Be12 Mo1 in I4/mmm, #139, (101)-oriented surface, terminated by Be over 4 Be
functional: DFT-r2SCAN
work function: 4.8 eV